Calculated properties

Ti₂GaO (space group P6₃/mmc) by DFT-r2SCAN -> volume 12.7 Å³ per atom